1. NiCu2S3 [Imm2]: r²SCAN unit cell volume (Z = 2) 203.3 Å³
2. Al7Ag [Fm-3m]: vdW-DF unit cell volume 555.8 Å³, number of atoms in the cell 32, volume per atom 17.37 Å³
3. GaCoPu [P-62m]: r²SCAN unit cell volume 155.7 Å³, number of atoms in the cell 9, volume per atom 17.30 Å³
4. CrAuSe2 [P-3m1]: PET-OMat-S (machine-learned potential) unit cell volume 80.13 Å³, number of atoms in the cell 4
5. PaHo2K2S6 [C2/m]: r2SCAN+rVV10 unit cell volume 612.3 Å³, number of formula units Z 2
6. La10OSe14 [I41/acd]: rVV10 unit cell volume 5546 Å³, number of formula units Z 8, volume per atom 27.73 Å³
7. Cs2ScInTe4 [C2]: PET-OMat-S (machine-learned potential) unit cell volume (16 atoms) 743.2 Å³
8. In4PAs3 [Pmm2]: PBE unit cell volume (8 atoms) 230.6 Å³
9. TlLaSTe [R3m]: MACE-MPA-0 (machine-learned potential) unit cell volume (hexagonal axes) 410.8 Å³, number of atoms in the cell 12, volume per atom 34.23 Å³
10. Ir5Hf3B2 [P4/mbm]: r²SCAN unit cell volume (20 atoms) 288.0 Å³, volume per atom 14.40 Å³
11. In2O [Pn-3m]: PET-OMAD-S (machine-learned potential) unit cell volume (6 atoms) 128.6 Å³
12. PbMgSeTe [P63mc]: PET-OMat-S (machine-learned potential) unit cell volume 265.0 Å³, number of formula units Z 2